Computed values

ZrNbFe4 (F-43m); r2SCAN meta-GGA; EFG tensor eigenvalue Vzz for Zr: 0.00 ×10²¹ V/m²; EFG tensor eigenvalue Vzz for Nb: 0.00 ×10²¹ V/m²; EFG tensor eigenvalue Vzz for Fe: -4.84 ×10²¹ V/m²; EFG asymmetry parameter η at the Fe site: 0.00
Mg2ScPd3 (P4/mmm); PET-OMAD-S (machine-learned potential); second-order elastic constant C44: 52.54 GPa; VRH Poisson's ratio: 0.370
Na2Ti2As2O (I4/mmm); revPBE+D3; formation energy from the elements: -1.24 eV/atom
Cd4STe3 (Amm2); DFT-LDA (remark: doubtful: the gap is so narrow that the bands may be crossed or inverted); theoretical minimum direct band gap: 0.143 eV
Ba3SrCa2Mo2O12 (P-4m2); r2SCAN meta-GGA; refractive index for light polarized perpendicular to the c axis: 2.099; refractive index for light polarized along the c axis: 2.099
ScTi2W (P4/mmm); r2SCAN meta-GGA; DOS(EF) (with SOC): 0.90 per eV per atom; cohesion energy calculated with SO coupling: 5.13 eV/atom
Cu2NpRuO8 (Cmmm); r2SCAN+U; opposite-spin valence band edge below the VBM: 0.10 eV; opposite-spin CBM relative to the overall CBM: 0.03 eV
Nb3MoCo2 (Fmm2); r2SCAN meta-GGA; real permittivity ε′ at 633 nm: -4.5; dielectric loss factor ε″ at 633 nm wavelength: 36
SrRu2O6 (P-31m); r2SCAN meta-GGA; electron mass m* in the basal (ab) plane: 12 m₀; electron effective mass me* along the c direction: 2.8 m₀
LaCuSb2 (I4/mmm); r2SCAN meta-GGA; B0: 70 GPa
NpAuGa (P63/mmc); r2SCAN meta-GGA; ρλ product along the least favorable axis: 28.5 ×10⁻¹⁶ Ω m²
LaY3Hf4O14 (R-3m), -1.5% isotropic strain within the (0001) plane; HSE06 hybrid DFT (remark: doubtful: two programs disagree under PBEsol); total energy per atom referenced to zero strain: 7.226 meV/atom
PdAl (Pnma); DFT (PBEsol) (remark: doubtful: it relaxed to a cell whose proportions differ from the given one's by over 8%); volume: 14.6 A^3/atom
Pb3O4 (lead tetroxide) (Pbam), +0.75% isotropic strain within the (100) plane; PET-OMat-S (machine-learned potential); total energy per atom referenced to zero strain: 0.760 meV/atom; mean in-plane stress σ∥ (positive = tensile): 0.883 GPa
BaInO (Pbcm); r2SCAN meta-GGA; formation energy from the elements: -1.79 eV/atom
ThNi (Pnma); r2SCAN meta-GGA; lightness in the CIE L*a*b* color space: 82; a* coordinate in CIELAB color space: 1; yellowness (b*): 2; C* value in CIELAB color space: 2
ZrIn2Ga (I4/mmm), at 1.5 GPa; r2SCAN meta-GGA; lowest ω_opt(Γ) (< 0 if imaginary): 89.62 cm⁻¹
Y8NiZn2 (C2/m); r2SCAN meta-GGA; electronic DOS at the Fermi energy: 0.49 per eV per atom
Cs2KScSb2 (Ibam); HSE06 hybrid DFT; theoretical band gap: 1.79 eV
Ag2TaPO6 (C2/m); DFT (PBEsol) (remark: doubtful); harmonic mean of the directional hole effective masses: 6.620 m₀
Sr2MgNi3Ge4 (P-4m2); r2SCAN meta-GGA; reflectance at 450 nm: 34 %; reflectance at 550 nm: 48 %; reflectance at 633 nm: 58 %; reflectance at 650 nm: 58 %
(10-10) GdZnIn surface (P63/mmc), top layer ZnIn, then 2 Gd; r2SCAN meta-GGA; half the trace of the surface stress tensor (tensile positive): 2.0 N/m
AgLaSn (P4/nmm); rSCAN; density of states within about 0.2 eV of the Fermi energy: 0.294 states/eV per atom
Ar(100) [Fm-3m]/Bi2TeO6(010) [Cmce] interface; r2SCAN+rVV10; work of separation (WoS): 0.136 J m⁻²; minimum interfacial distance: 3.39 Å; dipole-induced potential shift at the interface: -0.349 eV
CuCrSnS4 (Imma), at 600 K; r2SCAN meta-GGA; lattice thermal conductivity along the a axis within a single 100 nm grain: 2.4 W/mK; single-grain lattice thermal conductivity κl (b axis, 100 nm grain): 2.3 W/mK; κL ∥ c (within one 100 nm grain): 2.0 W/mK
LiAgGeF6 (P-31c); r2SCAN meta-GGA; avg. Bader charge (Li): 0.92 e; avg. Bader charge (Ag): 0.85 e; avg. Bader charge (Ge): 2.79 e; avg. Bader charge (F): -0.76 e
GaVO4 (Cmcm), temperature: 300; HSE06 hybrid DFT; lattice thermal conductivity along the most conductive direction at 300 K from the Boltzmann transport equation with HSE06: 14.04 W/mK; average isotopically pure lattice thermal conductivity at 300 K (BTE, HSE06): 11.22 W/mK; four-phonon scattering fraction for heat-carrying phonons at 300 K (BTE, HSE06): 4.0 %; phonon MFP at 50% of cumulative κL at 300 K from the HSE06 Boltzmann transport equation: 47.0 nm; 300 K lattice thermal conductivity (LTC) along a from the Peierls–Boltzmann equation using HSE06: 14.04 W/mK; lattice contribution to the thermal conductivity along b at 300 K (Boltzmann transport, HSE06 hybrid functional): 10.64 W/mK
CePd2Si2, (100) film, about 8 Å thick, with La for the outermost Ce; r2SCAN meta-GGA; net magnetization: 0.08 μB per atom
CeOs2B2 (Fddd); r2SCAN meta-GGA; d ln M/d ln V: 7.90; bulk modulus: 186 GPa
Nb4Ge2CN (P-3m1); r2SCAN meta-GGA; avg. Bader charge (Nb): 1.38 e; avg. Bader charge (Ge): -0.95 e; avg. Bader charge (C): -1.86 e; avg. Bader charge (N): -1.75 e
InB3As4 (Cm); r2SCAN meta-GGA; theoretical band gap: 0.00 eV
WC-type osmium monoboride; the RPA on formation and cohesion (on r2SCAN's orbitals); compound formation energy from RPA total energies: -0.22 eV/atom; atomisation energy per atom within the random phase approximation (RPA): 7.36 eV/atom